First-principles data

AlBi2TiO6 (R-3, #148) / MACE-MPA-0 (machine-learned potential) / volume of the unit cell (hexagonal axes) 356.8 Å³ / number of formula units Z 3
V3Te (Pm-3n, #223) / AM05 / unit cell volume (8 atoms) 114.5 Å³ / volume per atom 14.31 Å³
Au4GeBi2S (I4/mmm, #139) / HSE06 / conventional cell volume (Z = 2) 343.7 Å³
SrSi2 (Fddd, #70) / PET-OMAD-S (machine-learned potential) / unit cell volume 528.3 Å³ / number of formula units Z 8 / volume per atom 22.01 Å³